[r2SCAN+rVV10] orthorhombic RbOH·H2O (space group Cmc21, #36): unit-cell volume (24 atoms) = 275.3 Å³, volume per atom = 11.47 Å³
[RPBE] CdI2-type palladium ditelluride: unit-cell volume = 78.14 Å³, number of atoms in the cell = 3
[r2SCAN+rVV10] hexagonal YHTe (space group P-6m2, #187): unit-cell volume = 58.11 Å³, number of atoms in the cell = 3, volume per atom = 19.37 Å³
[GGA-PBEsol] rutile-type iridium(IV) oxide: unit-cell volume (6 atoms) = 63.05 Å³, volume per atom = 10.51 Å³
[HSE] monoclinic LuS2 (space group C2/m, #12): unit-cell volume (12 atoms) = 261.4 Å³, volume per atom = 21.78 Å³
[GGA-PBEsol] trigonal Ni2PdFeMn2 (space group P3m1, #156): unit-cell volume = 72.91 Å³, number of atoms in the cell = 6
[GGA-PBEsol] tetragonal ScHf3Ge4Sb4 (space group I4mm, #107): unit-cell volume = 487.4 Å³, number of atoms in the cell = 24
[GGA-PBEsol] HfTiB4 (space group I-4m2): unit-cell volume = 108.7 Å³, number of formula units Z = 2
[DFT-LDA] orthorhombic CaGe3 (space group Cmcm, #63): unit-cell volume = 328.2 Å³, number of atoms in the cell = 16
[LDA+SOC] orthorhombic strontium dioxide (SrO2) (space group Cmcm, #63): unit-cell volume = 196.4 Å³, number of atoms in the cell = 12
[GGA-PBE] tetragonal NiRuHfSi2 (space group I-4m2, #119): unit-cell volume (Z = 2) = 145.8 Å³, volume per atom = 14.58 Å³
[PET-OMat-S+D3(BJ) (machine-learned potential)] monoclinic Sb3AsSe6 (space group P21/m, #11): unit-cell volume = 534.8 Å³, number of atoms in the cell = 20